First-principles data

| formula | symmetry | case | theory | remark | result |
|---|---|---|---|---|---|
| C19H15ClN2O | P-1 | - | r2SCAN+rVV10 | - | energy above the ground-state hull 274 meV per atom; cohesion energy 5.15 eV per atom; volumetric mass density 1.47 g/cc |
| MgCs3H5 | I4/mcm, no. 140 | - | DFT-r2SCAN | - | binding energy E_b of the Frohlich hole polaron 217 meV; Fröhlich binding energy for electrons 230 meV |
| C22H17P | P21, no. 4 | - | r2SCAN+rVV10 | - | calculated energy gap 2.0 eV |
| UNF | P4/nmm, no. 129 | - | r2SCAN shifted to the HSE06 gap | - | calculated absorption onset relative to the band gap 0.00 eV; optical absorption edge at 10 μm⁻¹ (direct transitions only) 2.44 eV; direct-transition absorption coefficient α(589 nm) 0.00 per μm; ideal solar cell efficiency for a 0.5 μm thick absorber with direct absorption only 13.7 % |
| SnGa2SrO6 | R-3, no. 148 | - | DFT-r2SCAN | - | compression modulus 114 GPa |
| beta-strontium cyanamide | - | vacant strontium site, in the growth environment that most promotes this defect | r2SCAN with HSE06 band edges | further charges may be stable | energy of formation for net charge 0 with the electron chemical potential at the VBM 5.80 eV; energy of formation for net charge -1 with the electron chemical potential at the VBM 6.52 eV; energy of formation for net charge -2 with the electron chemical potential at the VBM 8.35 eV |
| Ir9RuCo2 | P4/mmm, no. 123 | - | DFT-r2SCAN | - | largest sphere-integrated spin magnetic moment 2.05 μB |
| LaCoN3 | P-1 | - | DFT-r2SCAN | - | m_e* (27° from [10−1]) 0.32 m_e; m_e* (16° from [1−11]) 1.1 m_e; effective mass of electrons at an angle of 11° to the crystallographic b axis 1.7 m_e |
| Zn2AgMg | Pmmn, no. 59 | - | DFT-r2SCAN | - | imaginary part of the interband dielectric function at 3 eV 9.5; imaginary part of the interband dielectric function at 5 eV 1.9 |
| SnZn4La2Ge3 | P-4m2, no. 115 | - | DFT-r2SCAN | - | Re(ε) at 633 nm -1.9; imaginary part of the dielectric function at 633 nm 27 |
| amorphous BeMgO2/GaN interface | - | - | r2SCAN with hybrid band edges | a learned potential made the glass | valence band discontinuity (hole barrier) 1.523 eV |
| RuS2 (ruthenium disulfide) | Pnnm, no. 58 | temp. 300 K | DFT-r2SCAN | - | third-order force as a percentage of the second-order force for classical thermal displacements 10; percentage contribution of four-phonon processes to the scattering of heat-carrying phonons 2; tunnelling contribution as a percentage of thermal conductivity 0.00 |